r2SCAN meta-GGA run on ZnSnF4 in P213, No. 198 finished: volume of the conventional unit cell = 372.0 Å³, number of formula units Z = 4
DFT (PBEsol) run on Zn3Se2Te in Cc, No. 9 finished: cell volume V = 578.3 Å³, number of formula units Z = 4
DFT (PBE) run on Pr3Ni4Ge4 in Immm, No. 71 finished: volume of the conventional unit cell = 420.9 Å³, number of atoms in the cell = 22
r2SCANh run on potassium trimolybdate in C2/c, No. 15 finished: volume of the unit cell (Z = 4) = 973.2 Å³, volume per atom = 16.22 Å³
r2SCAN meta-GGA run on Al2SnO4 in Ama2, No. 40 finished: cell volume = 393.4 Å³, number of atoms in the cell = 28, volume per atom = 14.05 Å³
EAM (force field) run on AgTaCu2 in P-6m2 finished: unit cell volume (4 atoms) = 59.67 Å³
r2SCAN meta-GGA run on Ag3Ir in P-6m2, No. 187 finished: volume of the unit cell (Z = 1) = 64.92 Å³
r2SCAN+SOC run on TiCu2 in Cmcm, No. 63 finished: unit cell volume (12 atoms) = 156.7 Å³
SCAN run on Mg2Bi3As in C2, No. 5 finished: unit-cell volume = 368.0 Å³, number of atoms in the cell = 12
r2SCAN meta-GGA run on cubic yttrium oxyfluoride in F-43m, No. 216 finished: cell volume V (12 atoms) = 155.9 Å³, volume per atom = 12.99 Å³
PET-OMat-S (machine-learned potential) run on Ba2MnVO6 in Pmm2, No. 25 finished: cell volume = 135.0 Å³, number of atoms in the cell = 10
HSE06+D3 run on HfSn2S4Se2 in C2/m, No. 12 finished: conventional cell volume (Z = 2) = 437.7 Å³